Calculated properties

formula  space group  theory  result
tetragonal CsRb2In6  I4/mmm  r2SCAN  cell volume V (Z = 2) 754.0 Å³
rhombohedral Pd4Bi4Te3Se  R3  r2SCAN  cell volume V (hexagonal axes, 36 atoms) 892.7 Å³
orthorhombic La12CoNiSb10Te2  Pmm2  r2SCAN  cell volume V (26 atoms) 850.2 Å³
cubic CoRu3Si8  Pm-3m  PBE  cell volume V (12 atoms) 176.3 Å³; volume per atom 14.69 Å³
tetragonal Sr2PdCu4Ga3  P-4m2  r2SCAN  cell volume V (10 atoms) 186.5 Å³
tetragonal Ti2AgCu  P4mm  TM  cell volume V 61.28 Å³; number of atoms in the cell 4; volume per atom 15.32 Å³
monoclinic Ag2Nb2S5  P21/m  r2SCAN+rVV10  cell volume V 1336 Å³; number of atoms in the cell 72
GaAl3P3As  R3m  r2SCAN  cell volume V (hexagonal axes) 505.3 Å³; number of atoms in the cell 24; volume per atom 21.05 Å³
orthorhombic TaMoS3Se  Pmc21  rev-vdW-DF2  cell volume V 232.0 Å³; number of formula units Z 2
trigonal In2TeSe  P3m1  rev-vdW-DF2  cell volume V 526.3 Å³; number of formula units Z 4
BaAgSF  P4/nmm  HSEsol  cell volume V (8 atoms) 162.5 Å³; volume per atom 20.31 Å³
hexagonal NbCrGe  P-62m  PBE  cell volume V (Z = 3) 133.3 Å³
tetragonal InAuSe  P4/mmm  SevenNet-l3i5 (machine-learned potential)  cell volume V 90.67 Å³; number of formula units Z 1; volume per atom 30.22 Å³
orthorhombic Pd4Sn  Fdd2  r2SCAN  cell volume V 640.7 Å³; number of formula units Z 8; volume per atom 16.02 Å³
tetragonal Rb  I4/mmm  r2SCAN  cell volume V 189.5 Å³; number of atoms in the cell 2; volume per atom 94.77 Å³
monoclinic Ag3UBr2Cl6  C2/m  r2SCAN+U  cell volume V (24 atoms) 690.2 Å³; volume per atom 28.76 Å³
monoclinic Ba3Ga4Si2  C2/m  PBEsol  cell volume V 477.0 Å³; number of atoms in the cell 18
SnFe3Ge2  P6/mmm  r2SCAN+rVV10  cell volume V 93.21 Å³; number of formula units Z 1
Zr3N2  R-3m  HISS  cell volume V (hexagonal axes) 214.8 Å³; number of formula units Z 3
rhombohedral Cr2(SO4)3  R-3  LAK  cell volume V (hexagonal axes, 102 atoms) 1273 Å³
rhombohedral YGaN2  R-3m  optB88-vdW  cell volume V (hexagonal axes, 12 atoms) 148.0 Å³
cubic BaSiF6  Fm-3m  r2SCAN  cell volume V (Z = 4) 628.5 Å³; volume per atom 19.64 Å³
cubic Zn4TeO7  F-43m  AM05  cell volume V (Z = 4) 646.3 Å³; volume per atom 13.46 Å³
trigonal InCrMo2O8  P-3m1  r2SCAN+U  cell volume V (Z = 1) 200.3 Å³
YRh2Al2  Fmmm  PET-MAD-S 1.6 (machine-learned potential)  cell volume V 354.7 Å³; number of formula units Z 4
tetragonal In2Al2SnTe4  P-4  r2SCAN+rVV10  cell volume V 603.0 Å³; number of atoms in the cell 18
tetragonal HfZrNb2Si2  I4mm  HSE06  cell volume V 213.5 Å³; number of formula units Z 2
IrO2  Pa-3  r2SCAN  cell volume V (12 atoms) 117.8 Å³
rhombohedral SnSe2  R-3m  r2SCAN+D3(BJ)  cell volume V (hexagonal axes) 240.5 Å³; number of formula units Z 3
Ga2AlN3  Immm  PBEsol  cell volume V (Z = 2) 108.6 Å³
tetragonal Ti5W2  I4/mmm  PET-OMat-S (machine-learned potential)  cell volume V 236.9 Å³; number of atoms in the cell 14
tetragonal YTaSb  P4/nmm  r2SCAN+SOC  cell volume V (Z = 2) 139.0 Å³; volume per atom 23.17 Å³